DFT results

NiHf<sub>2</sub>P [P2<sub>1</sub>/m] was studied in r²SCAN, where its volume of the conventional unit cell equals 128.7 Å³ and its number of formula units Z equals 2.

Within r²SCAN, PdRh<sub>3</sub>Ca<sub>2</sub>As<sub>4</sub> [P-4m2] is found to have a unit cell volume (10 atoms) of 182.6 Å³.

Bi<sub>2</sub>In<sub>6</sub>Co [P-62m] was studied in PBEsol, where its unit cell volume (9 atoms) equals 222.3 Å³.

Mn<sub>5</sub>GeB<sub>2</sub> [I4/mcm] was studied in r²SCAN, where its cell volume (Z = 4) equals 342.7 Å³ and its volume per atom equals 10.71 Å³.

Within r²SCAN, TiZr<sub>2</sub>C<sub>2</sub> [C2/m] is found to have a unit cell volume of 291.2 Å³ and a number of atoms in the cell of 20.

Within PBEsol, WC-type ZrSe [P-6m2] is found to have a cell volume V (2 atoms) of 38.91 Å³.

Within PBEsol, Al<sub>4</sub>Fe<sub>5</sub>Mn [P4/mmm] is found to have a cell volume of 112.7 Å³ and a number of atoms in the cell of 10.

Os<sub>7</sub>Er<sub>4</sub>Ge<sub>6</sub> [Im-3m] was studied in r²SCAN, where its volume of the conventional unit cell equals 568.8 Å³ and its number of formula units Z equals 2.

RhIrCa<sub>2</sub>N<sub>2</sub> [Pmmm] was studied in PET-OMat-S (machine-learned potential), where its cell volume V equals 99.61 Å³, its number of formula units Z equals 1 and its volume per atom equals 16.60 Å³.

Within PET-OMAD-S (machine-learned potential), Mo<sub>2</sub>NbTi [P2/m] is found to have a volume of the unit cell of 63.34 Å³ and a number of atoms in the cell of 4.

Within PET-OMat-S (machine-learned potential), ordered Si<sub>0.5</sub>Ge<sub>0.5</sub> [I-4m2] is found to have a cell volume V (4 atoms) of 69.58 Å³.

CaAg2Al3 [P6/mmm] was studied in r²SCAN, where its unit-cell volume equals 115.1 Å³ and its number of atoms in the cell equals 6.

CuK<sub>3</sub>S<sub>2</sub> [R-3c] was studied in r2SCAN+rVV10, where its unit cell volume (hexagonal axes, 36 atoms) equals 1072 Å³ and its volume per atom equals 29.79 Å³.

Y2Ni2SiC [Immm] was studied in r²SCAN, where its unit cell volume equals 199.0 Å³ and its number of atoms in the cell equals 12.

the Y-Hf-Ti-Zn compound Y₂HfTiZn₁₂ [P6̄m2] was studied in r²SCAN, where its unit cell volume (16 atoms) equals 265.0 Å³.

Within PET-OMat-S (machine-learned potential), CuMnTi<sub>4</sub> [P4/mmm] is found to have a cell volume (6 atoms) of 89.82 Å³.